GGA-PBEsol gives YAg2Al in #225 a unit cell volume (Z = 4) of 305.7 Å³.
PET-OMAD-S (machine-learned potential) gives Hf2NbVSi4 in Pmmm a volume of the conventional unit cell (8 atoms) of 125.2 Å³.